Computed values

Calculations on Mn20Al3C6 (No. 5) with r2SCAN yield a total magnetic moment of 0.00 μB/formula unit.

With r2SCAN, we obtain for NiZnGe (No. 216) a total magnetic moment of 0.00 μB/formula unit.

With r2SCAN+rVV10, we obtain for InGeS3 (No. 162) a total magnetic moment of 0.00 μB/formula unit.

With r2SCAN+rVV10, we obtain for MgHg4Te5 (No. 119) a total magnetic moment of 0.00 μB/formula unit.

With r2SCAN, we obtain for Zr4RhAg (No. 123) a total magnetic moment of 0.00 μB/formula unit.

With r2SCAN, we obtain for YThC2 (No. 166) a total magnetic moment of 0.93 μB/formula unit.

Calculations on DyAuGe (No. 186) with PBEsol (remark: other calculations of this phase find no net moment) yield a total magnetic moment of 4.78 μB/formula unit.

Calculations on TiCl3 (titanium trichloride) (No. 65) with r2SCAN+U+rVV10 yield a total magnetic moment of 0.00 μB/formula unit.

Calculations on LaMgCo4 (No. 186) with r2SCAN yield a total magnetic moment of 5.70 μB/formula unit.

Calculations on PbCu2SiS4 (Pmn21) with r2SCAN+rVV10 yield a total magnetic moment of 0.00 μB/formula unit.

Calculations on Sn5S (No. 51) with r2SCAN+rVV10 yield a total magnetic moment of 0.00 μB/formula unit.

With r2SCAN+rVV10, we obtain for ZnBeTeSe (No. 160) a total magnetic moment of 0.00 μB/formula unit.